monoclinic Ni$_2$ZrHf$_3$Ge$_2$Si$_2$ in Cm / DFT-r2SCAN / cell volume V: 318.9 Å³ / number of formula units Z: 2 / volume per atom: 15.95 Å³
monoclinic In$_4$AuCu$_7$ in P2/m / DFT-r2SCAN / cell volume V (12 atoms): 182.7 Å³ / volume per atom: 15.22 Å³
VO2F·H2O in P1 / r2SCAN+rVV10 / cell volume V (14 atoms): 129.2 Å³
hexagonal Ba$_2$H$_3$NO$_6$ in P$\bar{6}$2m / DFT-PBEsol / cell volume V (Z = 1): 154.5 Å³
FeC6O2N6H8 in C2/m / r2SCAN+rVV10 / cell volume V: 483.9 Å³ / number of atoms in the cell: 46
tetragonal Al$_2$Mg$_6$La in P4/mmm / SCAN / cell volume V (Z = 1): 210.0 Å³
PbSnO3 in P4mm / DFT-PBE / cell volume V (5 atoms): 73.10 Å³
Mg2Cd2S3Se in Amm2 / MACE-MPA-0 (machine-learned potential) / cell volume V: 410.4 Å³ / number of atoms in the cell: 16
trigonal TiWS$_3$Se in P3m1 / GFN1-xTB (tight binding) (remark: doubtful: it relaxed to a cell whose proportions differ from the given one's by over 8%) / cell volume V (Z = 1): 102.6 Å³
CoNi3Si2 in P21/m / DFT-PBEsol / cell volume V (12 atoms): 126.5 Å³ / volume per atom: 10.54 Å³
AgLiTe in Pnma / r2SCAN+SOC / cell volume V: 282.6 Å³ / number of atoms in the cell: 12
rhombohedral La$_2$K$_2$Se$_3$ in R$\bar{3}$m / vdW-DF-cx / cell volume V (hexagonal axes): 740.0 Å³ / number of formula units Z: 3 / volume per atom: 35.24 Å³
hexagonal Mg$_3$LaN$_3$ in P6$_3$/mmc / r2SCAN+rVV10 / cell volume V (14 atoms): 199.1 Å³
orthorhombic Zn$_3$CdSe$_4$ in Pmn2$_1$ / r2SCAN+rVV10 / cell volume V: 381.0 Å³ / number of atoms in the cell: 16
orthorhombic PdSrS$_2$O in Cmcm / PET-OMat-S (machine-learned potential) / cell volume V (Z = 4): 383.3 Å³
rhombohedral MoV$_4$ in R$\bar{3}$m / r2SCAN+SOC / cell volume V (hexagonal axes, Z = 3): 205.4 Å³ / volume per atom: 13.69 Å³